| crystal | space group | theory | result |
|---|---|---|---|
| In$_3$Pd$_4$Ti$_2$ | C2/m | r2SCAN | electrons per atom (filled shells, Ti 3d) 2.7; band centre from the Fermi level (filled shells, Ti 3d) -1.89 eV; electrons per atom (filled shells, Pd 4d) 9.3; band centre from the Fermi level (filled shells, Pd 4d) -3.54 eV; electrons per atom (filled shells, In 5s) 1.1; band centre from the Fermi level (filled shells, In 5s) -6.41 eV |
| C$_{19}$H$_{14}$NP | P$\bar{1}$ | r²SCAN+rVV10 | electrons per atom (filled shells, N 2p) 3.5; band centre from the valence band top (filled shells, N 2p) -3.45 eV |
| RhLaTeO$_6$ | P$\bar{3}$1c | r2SCAN | electrons per atom (filled shells, La 5d) 1.0; band centre from the valence band top (filled shells, La 5d) -4.24 eV; electrons per atom (filled shells, La 4f) 0.2; band centre from the valence band top (filled shells, La 4f) -2.99 eV; electrons per atom (filled shells, Rh 4d) 7.3; band centre from the valence band top (filled shells, Rh 4d) -1.98 eV |
| Au$_3$Sr$_2$Sb | Fmmm | r2SCAN | electrons per atom (filled shells, Au 5d) 9.8; band centre from the Fermi level (filled shells, Au 5d) -4.55 eV; electrons per atom (filled shells, Sb 5s) 1.8; band centre from the Fermi level (filled shells, Sb 5s) -9.49 eV; electrons per atom (filled shells, Sb 5p) 4.4; band centre from the Fermi level (filled shells, Sb 5p) -2.70 eV |
| Na6HgF12 | R-3 | r2SCAN | electrons per atom (filled shells, Hg 5d) 9.3; band centre from the Fermi level (filled shells, Hg 5d) -6.49 eV; electrons per atom (filled shells, F 2p) 5.6; band centre from the Fermi level (filled shells, F 2p) -2.31 eV |
| GaIrFe | P$\bar{6}$2m | r2SCAN | electrons per atom (filled shells, Ga 4p) 2.5; band centre from the Fermi level (filled shells, Ga 4p) -4.35 eV |
| NpHAt2 | R3m | r²SCAN+rVV10 | electrons per atom (filled shells, Np 6d) 2.1; band centre from the valence band top (filled shells, Np 6d) -2.99 eV; electrons per atom (filled shells, Np 5f) 4.2; band centre from the valence band top (filled shells, Np 5f) -0.24 eV; electrons per atom (filled shells, H 1s) 1.1; band centre from the valence band top (filled shells, H 1s) -3.27 eV |
| Pd$_5$NbAs | P4/mmm | r2SCAN | electrons per atom (filled shells, As 4p) 3.6; band centre from the Fermi level (filled shells, As 4p) -4.98 eV |
| PtZnTeO$_6$ | P4$_2$nm | r2SCAN | electrons per atom (filled shells, Zn 3d) 9.9; band centre from the valence band top (filled shells, Zn 3d) -4.51 eV; electrons per atom (filled shells, Pt 5d) 7.6; band centre from the valence band top (filled shells, Pt 5d) -3.76 eV; electrons per atom (filled shells, Te 5s) 0.8; band centre from the valence band top (filled shells, Te 5s) -10.70 eV |
| FeSn$_2$C$_6$N$_6$ | P$\bar{3}$ | r²SCAN+rVV10 | electrons per atom (filled shells, C 2p) 2.4; band centre from the valence band top (filled shells, C 2p) -4.07 eV; electrons per atom (filled shells, N 2p) 3.8; band centre from the valence band top (filled shells, N 2p) -3.98 eV |
| VSrP | P4/nmm | r²SCAN+rVV10 | electrons per atom (filled shells, V 3d) 4.0; band centre from the Fermi level (filled shells, V 3d) -1.84 eV; electrons per atom (filled shells, P 3p) 4.3; band centre from the Fermi level (filled shells, P 3p) -3.63 eV |
| ordered Hf$_{0.5}$Zr$_{0.5}$ | P$\bar{6}$m2 | r2SCAN | electrons per atom (filled shells, Hf 5d) 3.0; band centre from the Fermi level (filled shells, Hf 5d) -1.67 eV; electrons per atom (filled shells, Zr 4d) 3.1; band centre from the Fermi level (filled shells, Zr 4d) -1.64 eV |
| HfEuLi$_2$F$_8$ | I$\bar{4}$ | r2SCAN | electrons per atom (filled shells, Eu 5d) 0.7; band centre from the valence band top (filled shells, Eu 5d) -8.84 eV; electrons per atom (filled shells, Eu 4f) 7.0; band centre from the valence band top (filled shells, Eu 4f) -0.05 eV; electrons per atom (filled shells, Hf 5d) 1.4; band centre from the valence band top (filled shells, Hf 5d) -9.67 eV |
| Zr$_4$C$_2$Bi | R$\bar{3}$m | r2SCAN | electrons per atom (filled shells, Zr 4d) 2.9; band centre from the Fermi level (filled shells, Zr 4d) -2.52 eV; electrons per atom (filled shells, C 2p) 3.3; band centre from the Fermi level (filled shells, C 2p) -3.43 eV; electrons per atom (filled shells, Bi 6s) 1.7; band centre from the Fermi level (filled shells, Bi 6s) -11.82 eV |
| InAu$_6$Ti$_2$ | C2/m | r2SCAN | electrons per atom (filled shells, Ti 3d) 2.9; band centre from the Fermi level (filled shells, Ti 3d) -2.21 eV; electrons per atom (filled shells, Au 5d) 9.6; band centre from the Fermi level (filled shells, Au 5d) -5.23 eV; electrons per atom (filled shells, In 5s) 1.3; band centre from the Fermi level (filled shells, In 5s) -6.81 eV |
| MnBa$_3$Ge$_2$O$_8$ | P$\bar{3}$m1 | r²SCAN+U | electrons per atom (filled shells, Ge 4p) 1.0; band centre from the valence band top (filled shells, Ge 4p) -4.31 eV; electrons per atom (filled shells, O 2p) 5.2; band centre from the valence band top (filled shells, O 2p) -2.65 eV |
| Sn$_2$UNa$_3$Se$_6$ | C2/m | r²SCAN+rVV10 | electrons per atom (filled shells, U 6d) 2.6; electrons per atom (filled shells, U 5f) 2.8; band centre from the valence band top (filled shells, U 5f) -1.17 eV; electrons per atom (filled shells, Sn 5s) 1.9; band centre from the valence band top (filled shells, Sn 5s) -5.35 eV; electrons per atom (filled shells, Sn 5p) 1.7 |
| Na3La2ScSe6 | C2/m | r²SCAN+rVV10 | electrons per atom (filled shells, La 5d) 1.8; electrons per atom (filled shells, La 4f) 0.2; band centre from the valence band top (filled shells, La 4f) -0.82 eV; electrons per atom (filled shells, Sc 3d) 1.6; electrons per atom (filled shells, Se 4p) 4.9; band centre from the valence band top (filled shells, Se 4p) -1.39 eV |
| SrMg2Al2N4 | Cm | r2SCAN | electrons per atom (filled shells, Al 3p) 0.9; band centre from the valence band top (filled shells, Al 3p) -3.20 eV; electrons per atom (filled shells, N 2p) 4.8; band centre from the valence band top (filled shells, N 2p) -2.04 eV |
| MnAs$_2$O$_7$ | P2$_1$ | r²SCAN+U | electrons per atom (filled shells, Mn 3d) 4.7; band centre from the valence band top (filled shells, Mn 3d) -3.82 eV; electrons per atom (filled shells, As 4s) 0.5; band centre from the valence band top (filled shells, As 4s) -8.84 eV; electrons per atom (filled shells, As 4p) 1.2; band centre from the valence band top (filled shells, As 4p) -4.81 eV |
| IrScY | C2/m | r2SCAN | electrons per atom (filled shells, Y 4d) 2.0; band centre from the Fermi level (filled shells, Y 4d) -2.11 eV; electrons per atom (filled shells, Sc 3d) 1.8; band centre from the Fermi level (filled shells, Sc 3d) -2.34 eV; electrons per atom (filled shells, Ir 5d) 8.2; band centre from the Fermi level (filled shells, Ir 5d) -2.81 eV |
| MoSc$_3$ | Pnma | r2SCAN | electrons per atom (filled shells, Sc 3d) 1.8; band centre from the Fermi level (filled shells, Sc 3d) -1.36 eV; electrons per atom (filled shells, Mo 4d) 5.9; band centre from the Fermi level (filled shells, Mo 4d) -1.37 eV |
| Zr$_2$GdF$_{11}$ | Ibam | r2SCAN | electrons per atom (filled shells, Gd 5d) 0.9; band centre from the valence band top (filled shells, Gd 5d) -2.36 eV; electrons per atom (filled shells, Gd 4f) 7.0; band centre from the valence band top (filled shells, Gd 4f) -0.61 eV; electrons per atom (filled shells, Zr 4d) 1.4; band centre from the valence band top (filled shells, Zr 4d) -2.92 eV |
| Sn6Br5Cl7 | Amm2 | r²SCAN+rVV10 | electrons per atom (filled shells, Sn 5s) 1.9; band centre from the valence band top (filled shells, Sn 5s) -5.12 eV; electrons per atom (filled shells, Sn 5p) 1.4; electrons per atom (filled shells, Br 4p) 5.4; band centre from the valence band top (filled shells, Br 4p) -2.54 eV; electrons per atom (filled shells, Cl 3p) 5.4 |